DFT results

According to HSE06 hybrid DFT, VPt [P2₁/m] (constrained to the VNi lattice) has a density of states within about 0.2 eV of the Fermi level of 0.602 states/eV per atom and a mean Fermi velocity of 5.087 10⁵ m/s.
At the rev-vdW-DF2 level, Ga2B2N3P [R3m] shows a density of states within about 0.2 eV of the Fermi level of 0.173 states/eV per atom.
At the DFT-LDA level, Hf₃TiPd₂ [P4mm] (-0.8% (001) biaxial strain) shows a density of states within about 0.2 eV of the Fermi level of 0.648 states/eV per atom, an energy relative to the unstrained cell of 0.978 meV/atom and a mean in-plane stress, positive in tension of -1.054 GPa.
At the r²SCAN+rVV10 level, 3R-TaS₂ (+1% biaxial strain in (0001), no Poisson relaxation) shows a density of states within about 0.2 eV of the Fermi level of 0.770 states/eV per atom and a mean Fermi velocity of 2.608 10⁵ m/s.
According to r2SCAN meta-GGA, Pt5InGe [P4/mmm] (-1.5% biaxial strain in the (001) plane) has a density of states within about 0.2 eV of the Fermi level of 0.387 states/eV per atom, an energy relative to the unstrained cell of 6.762 meV/atom and a mean in-plane stress, positive in tension of -4.611 GPa.
According to rSCAN, ZrS [P4/nmm] (+0.8% (110) biaxial strain) has a density of states within about 0.2 eV of the Fermi level of 0.667 states/eV per atom, an energy relative to the unstrained cell of 1.964 meV/atom and a mean in-plane stress, positive in tension of 2.196 GPa.
At the r²SCAN+SOC level, the (100) surface plane of RuRh₂Pt [I4/mmm] (3.8 Å thick film) shows a density of states within about 0.2 eV of the Fermi level of 1.766 states/eV per atom.
According to DFT (PBEsol), Pt₅Sn [C2/m] has a density of states within about 0.2 eV of the Fermi level of 0.816 states/eV per atom, a shear modulus (Hill average) of 53.71 GPa, a Young's modulus (Hill average) of 150.2 GPa, a Poisson's ratio (Hill average) of 0.398, a longitudinal speed of sound in a polycrystal of 4.065 km/s and a transverse speed of sound in a polycrystal of 1.670 km/s.